PBE run on scheelite-type silver(I) perrhenate finished: volume of the conventional unit cell (24 atoms) = 359.2 Å³
MACE-MPA-0 (machine-learned potential) run on Cs3Sn2PbBr9 [P-3m1] finished: volume of the conventional unit cell (15 atoms) = 626.9 Å³
r2SCAN run on orthorhombic PdNi2PtLa4 [Pmm2, No. 25] finished: volume of the conventional unit cell (Z = 1) = 193.6 Å³, volume per atom = 24.20 Å³
PBEsol run on tetragonal PbCdCu2Te4 [I-42m, No. 121] finished: volume of the conventional unit cell (Z = 2) = 484.6 Å³, volume per atom = 30.28 Å³
r2SCAN run on CoAl4 [I4/m] finished: volume of the conventional unit cell = 138.2 Å³, number of atoms in the cell = 10
r2SCAN run on GeSi [C2/m] finished: volume of the conventional unit cell (24 atoms) = 525.1 Å³
r2SCAN run on SnCl3 [R-3] finished: volume of the conventional unit cell (hexagonal axes) = 665.0 Å³, number of formula units Z = 6
r2SCAN+rVV10 run on SrCuTeO4 [Cc] finished: volume of the conventional unit cell (Z = 4) = 412.7 Å³, volume per atom = 14.74 Å³